compound, symmetry, theory, Tc local moment [μ_B]
CaTc2F11, I4/mcm, r2SCAN, 1.30